Within r2SCAN+rVV10, C13H11NO in P-1 is found to have a field gradient Vzz (O) of -15.3 ×10²¹ V/m², a field gradient's asymmetry (O) of 0.26, a quadrupole coupling size (O) of 9.46 MHz, a highest NQR line (O) of 2.80 MHz, a field gradient Vzz (N) of -7.26 ×10²¹ V/m² and a field gradient's asymmetry (N) of 0.26.
Sr3SnRuO7 in I4mm was studied in DFT (r2SCAN), where its field gradient Vzz (Sn) equals 2.45 ×10²¹ V/m², its field gradient's asymmetry (Sn) equals 0.00, its field gradient Vzz (Ru) equals -4.67 ×10²¹ V/m², its field gradient's asymmetry (Ru) equals 0.00, its quadrupole coupling size (Ru) equals 51.9 MHz and its highest NQR line (Ru) equals 15.6 MHz.
Within DFT (r2SCAN), Sc2GaGe2 in Immm is found to have a field gradient Vzz (Sc) of -1.26 ×10²¹ V/m², a field gradient's asymmetry (Sc) of 0.58, a quadrupole coupling size (Sc) of 6.71 MHz, a highest NQR line (Sc) of 1.39 MHz, a field gradient Vzz (Ga) of 6.55 ×10²¹ V/m² and a field gradient's asymmetry (Ga) of 0.99.
tetragonal Y2CoCu3Ga4 intermetallic in P-4m2, tetragonal was studied in DFT (r2SCAN), where its field gradient Vzz (Y) equals 2.10 ×10²¹ V/m², its field gradient's asymmetry (Y) equals 0.72, its field gradient Vzz (Co) equals -0.75 ×10²¹ V/m², its field gradient's asymmetry (Co) equals 0.00, its quadrupole coupling size (Co) equals 7.63 MHz and its highest NQR line (Co) equals 1.64 MHz.
Within r2SCAN+rVV10, orthorhombic strontium lanthanum copper selenide (SrLaCuSe3) in Cmcm, orthorhombic is found to have a field gradient Vzz (Sr) of -3.30 ×10²¹ V/m², a field gradient's asymmetry (Sr) of 0.52, a quadrupole coupling size (Sr) of 24.3 MHz, a highest NQR line (Sr) of 3.96 MHz, a field gradient Vzz (La) of 2.66 ×10²¹ V/m² and a field gradient's asymmetry (La) of 0.35.
tetragonal Sc5Ni4Rh intermetallic in P4/mmm, tetragonal was studied in DFT (r2SCAN), where its field gradient Vzz (Rh) equals 2.14 ×10²¹ V/m² and its field gradient's asymmetry (Rh) equals 0.00.
Within r2SCAN+U, monoclinic zinc nickel manganese oxide (Zn2NiMn3O8) in C2/m, monoclinic is found to have a field gradient Vzz (Zn) of -1.96 ×10²¹ V/m², a field gradient's asymmetry (Zn) of 0.11, a quadrupole coupling size (Zn) of 5.79 MHz, a highest NQR line (Zn) of 1.73 MHz, a field gradient Vzz (Ni) of -2.30 ×10²¹ V/m² and a field gradient's asymmetry (Ni) of 0.34.
Within DFT (r2SCAN), La6RuRhIr2 in R3 is found to have a field gradient Vzz (Ru) of -6.02 ×10²¹ V/m², a field gradient's asymmetry (Ru) of 0.00, a quadrupole coupling size (Ru) of 67.0 MHz, a highest NQR line (Ru) of 20.1 MHz, a field gradient Vzz (Rh) of -6.28 ×10²¹ V/m² and a field gradient's asymmetry (Rh) of 0.00.
Within r2SCAN+U+rVV10, triclinic silver chromium fluoride (AgCrF6) in P-1, triclinic is found to have a field gradient Vzz (Ag) of -18.5 ×10²¹ V/m², a field gradient's asymmetry (Ag) of 0.37, a field gradient Vzz (Cr) of -7.80 ×10²¹ V/m², a field gradient's asymmetry (Cr) of 0.80, a quadrupole coupling size (Cr) of 28.3 MHz and a highest NQR line (Cr) of 15.6 MHz.
Within r2SCAN+rVV10, triclinic AgRb2AsS4 in P-1, triclinic is found to have a field gradient Vzz (Ag) of 11.4 ×10²¹ V/m², a field gradient's asymmetry (Ag) of 0.27, a field gradient Vzz (As) of -2.37 ×10²¹ V/m², a field gradient's asymmetry (As) of 0.70, a quadrupole coupling size (As) of 17.8 MHz and a highest NQR line (As) of 9.62 MHz.
Within DFT (r2SCAN), Mg11Pd4In9 in Cmmm is found to have a field gradient Vzz (Pd) of -1.87 ×10²¹ V/m², a field gradient's asymmetry (Pd) of 0.59, a quadrupole coupling size (Pd) of 29.9 MHz and a highest NQR line (Pd) of 8.46 MHz.
Within r2SCAN+rVV10, monoclinic cesium potassium silver iodide (CsKAgI3) in P21/m, monoclinic is found to have a field gradient Vzz (Cs) of -3.44 ×10²¹ V/m², a field gradient's asymmetry (Cs) of 0.79, a quadrupole coupling size (Cs) of 0.285 MHz, a highest NQR line (Cs) of 0.057 MHz, a field gradient Vzz (K) of -0.29 ×10²¹ V/m² and a field gradient's asymmetry (K) of 0.66.
Within r2SCAN+rVV10, monoclinic cesium sodium telluride (CsNa2Te2) in P21/m, monoclinic is found to have a field gradient Vzz (Cs) of 4.96 ×10²¹ V/m², a field gradient's asymmetry (Cs) of 0.21, a quadrupole coupling size (Cs) of 0.411 MHz and a highest NQR line (Cs) of 0.088 MHz.
Within r2SCAN+U, tetragonal manganese indium tungsten oxide (MnInWO6) in P42nm, tetragonal is found to have a field gradient Vzz (Mn) of -9.41 ×10²¹ V/m², a field gradient's asymmetry (Mn) of 0.22, a quadrupole coupling size (Mn) of 75.1 MHz, a highest NQR line (Mn) of 22.3 MHz, a field gradient Vzz (In) of -2.70 ×10²¹ V/m² and a field gradient's asymmetry (In) of 0.68.
tetragonal yttrium cobalt antimonide (YCo4Sb2) in P42/mnm, tetragonal was studied in DFT (r2SCAN), where its field gradient Vzz (Sb) equals 10.8 ×10²¹ V/m², its field gradient's asymmetry (Sb) equals 0.74, its quadrupole coupling size (Sb) equals 141 MHz and its highest NQR line (Sb) equals 39.0 MHz.
Within r2SCAN+rVV10, hexagonal lanthanum bismuth arsenide (La2BiAs) in P63/mmc, hexagonal is found to have a field gradient Vzz (La) of -2.59 ×10²¹ V/m², a field gradient's asymmetry (La) of 0.00, a quadrupole coupling size (La) of 12.9 MHz, a highest NQR line (La) of 2.77 MHz, a field gradient Vzz (Bi) of 0.52 ×10²¹ V/m² and a field gradient's asymmetry (Bi) of 0.00.
Within DFT (r2SCAN), CaSc3Pt4 in P4/mmm is found to have a field gradient Vzz (Ca) of -2.28 ×10²¹ V/m², a field gradient's asymmetry (Ca) of 0.00, a quadrupole coupling size (Ca) of 2.25 MHz and a highest NQR line (Ca) of 0.482 MHz.
Within r2SCAN+rVV10, orthorhombic PuBrCl3 in Cmcm, orthorhombic is found to have a field gradient Vzz (Br) of 11.7 ×10²¹ V/m², a field gradient's asymmetry (Br) of 0.70, a quadrupole coupling size (Br) of 87.5 MHz and a highest NQR line (Br) of 47.2 MHz.
Within r2SCAN+rVV10, cubic barium scandium hafnium sulfide (Ba2ScHfS6) in Fm-3m, cubic is found to have a field gradient Vzz (Ba) of 0.00 ×10²¹ V/m², a field gradient Vzz (Sc) of 0.00 ×10²¹ V/m², a field gradient Vzz (Hf) of 0.00 ×10²¹ V/m², a field gradient Vzz (S) of -2.84 ×10²¹ V/m², a field gradient's asymmetry (S) of 0.00 and a quadrupole coupling size (S) of 4.76 MHz.
Within DFT (r2SCAN), hexagonal Pt2Ni6LaCaB2 in P6/mmm, hexagonal is found to have a field gradient Vzz (B) of -0.43 ×10²¹ V/m², a field gradient's asymmetry (B) of 0.00, a quadrupole coupling size (B) of 0.426 MHz and a highest NQR line (B) of 0.213 MHz.
Within DFT (r2SCAN), hexagonal hafnium manganese aluminum silicide (Hf3MnAl3Si2) in P-62m, hexagonal is found to have a field gradient Vzz (Si) of -1.59 ×10²¹ V/m² and a field gradient's asymmetry (Si) of 0.02.
orthorhombic hafnium iron silicide (HfFeSi2) in Pnma, orthorhombic was studied in DFT (r2SCAN), where its field gradient Vzz (Hf) equals -14.9 ×10²¹ V/m², its field gradient's asymmetry (Hf) equals 0.15, its quadrupole coupling size (Hf) equals 1212 MHz, its highest NQR line (Hf) equals 259 MHz, its field gradient Vzz (Fe) equals -2.81 ×10²¹ V/m² and its field gradient's asymmetry (Fe) equals 0.86.
Rb2Li14Hf3O14 in Immm was studied in DFT (r2SCAN), where its field gradient Vzz (Rb) equals -5.54 ×10²¹ V/m², its field gradient's asymmetry (Rb) equals 0.03, its quadrupole coupling size (Rb) equals 17.9 MHz and its highest NQR line (Rb) equals 8.94 MHz.
Within DFT (r2SCAN), hexagonal Nb2PdGa3 intermetallic in P63/mmc, hexagonal is found to have a field gradient Vzz (Nb) of -3.34 ×10²¹ V/m², a field gradient's asymmetry (Nb) of 0.00, a quadrupole coupling size (Nb) of 25.9 MHz, a highest NQR line (Nb) of 4.31 MHz, a field gradient Vzz (Pd) of 4.52 ×10²¹ V/m² and a field gradient's asymmetry (Pd) of 0.00.